First-principles data

formula; space group; theory; remark; result
BeGeAsP; I212121; r2SCAN; signs depend on the cell's orientation; "piezoelectric stress coefficient (e14) 0.14 C/m²; piezoelectric stress coefficient (e25) 0.15 C/m²; piezoelectric stress coefficient (e36) 0.14 C/m²"
YAlO3 (yttrium aluminum oxide); Pmc21, No. 26; r2SCAN; signs depend on the cell's orientation; "piezoelectric stress coefficient (e15) 0.42 C/m²; piezoelectric stress coefficient (e24) 0.83 C/m²; piezoelectric stress coefficient (e31) -0.16 C/m²; piezoelectric stress coefficient (e32) 0.90 C/m²; piezoelectric stress coefficient (e33) 2.64 C/m²"
Ag2AlS4Sb; P1, No. 1; r2SCAN; signs depend on the cell's orientation; "piezoelectric stress coefficient (e21) 0.07 C/m²; piezoelectric stress coefficient (e22) -0.43 C/m²; piezoelectric stress coefficient (e23) -0.05 C/m²; piezoelectric stress coefficient (e24) -0.37 C/m²; piezoelectric stress coefficient (e25) -0.18 C/m²; piezoelectric stress coefficient (e26) -0.35 C/m²"
MnScF7; P21; r2SCAN+U and HSE06; signs depend on the cell's orientation; "piezoelectric stress coefficient (e34) -0.05 C/m²; piezoelectric stress coefficient (e36) -0.17 C/m²"
wurtzite BeS; P63mc, No. 186; r2SCAN; signs depend on the cell's orientation; "piezoelectric stress coefficient (e15) 0.09 C/m²; piezoelectric stress coefficient (e31) 0.09 C/m²; piezoelectric stress coefficient (e33) -0.31 C/m²"
α-N4Si3; -; r2SCAN; signs depend on the cell's orientation; "piezoelectric stress coefficient (e11) 0.06 C/m²; piezoelectric stress coefficient (e15) -0.05 C/m²; piezoelectric stress coefficient (e31) 0.01 C/m²; piezoelectric stress coefficient (e33) 0.16 C/m²"
ordered InTe0.5S2.5; P1, No. 1; r2SCAN+rVV10 and r2SCAN; signs depend on the cell's orientation; "piezoelectric stress coefficient (e21) -0.28 C/m²; piezoelectric stress coefficient (e22) 0.23 C/m²; piezoelectric stress coefficient (e23) -0.04 C/m²; piezoelectric stress coefficient (e24) -0.09 C/m²; piezoelectric stress coefficient (e25) 0.09 C/m²; piezoelectric stress coefficient (e26) -0.09 C/m²"
B7ClO13Zn3; R3c, No. 161; r2SCAN; signs depend on the cell's orientation; "piezoelectric stress coefficient (e15) -0.18 C/m²; piezoelectric stress coefficient (e22) 0.34 C/m²; piezoelectric stress coefficient (e31) 0.05 C/m²; piezoelectric stress coefficient (e33) 0.43 C/m²"
Bi2MnGaO6 (bismuth manganese gallium oxide); P1, No. 1; r2SCAN+U and HSE06; signs depend on the cell's orientation; "piezoelectric stress coefficient (e11) 0.72 C/m²; piezoelectric stress coefficient (e12) 0.82 C/m²; piezoelectric stress coefficient (e13) 0.67 C/m²; piezoelectric stress coefficient (e14) 0.63 C/m²; piezoelectric stress coefficient (e15) -0.26 C/m²; piezoelectric stress coefficient (e16) -2.54 C/m²"
BaMgNbO6Y; P1, No. 1; r2SCAN; signs depend on the cell's orientation; "piezoelectric stress coefficient (e11) -0.18 C/m²; piezoelectric stress coefficient (e12) -0.09 C/m²; piezoelectric stress coefficient (e13) -0.10 C/m²; piezoelectric stress coefficient (e14) 0.05 C/m²; piezoelectric stress coefficient (e15) 0.06 C/m²; piezoelectric stress coefficient (e16) -0.12 C/m²"